r²SCAN with HSE06 band edges run on CuHfInS4 (Imma), substitutional tin impurity at the indium site (Sn_In) finished: N_unpaired (q = +1) = 0.00, N_unpaired (q = 0) = 1, N_unpaired (q = -1) = 0.00